Calculated properties

## K₂F (space group P3̄m1, trigonal)
r2SCAN meta-GGA results
magnetic moment: 0.00 μB/atom